r2SCAN+rVV10 run on fcc platinum(111) with an orthorhombic Si2CN4(100) overlayer (remark: an idealized interface; this method failed its lab check) finished: inverse areal capacitance of the interface with ions free to relax = -2.0 m²/F, ΔEOT (relaxed ions) = -0.7 Å
r2SCAN+rVV10 run on fcc palladium(110) with a cubic lanthanum hafnate (110) overlayer (remark: an idealized interface; this method failed its lab check) finished: inverse areal capacitance of the interface with ions free to relax = 3.1 m²/F, ΔEOT (relaxed ions) = 1.1 Å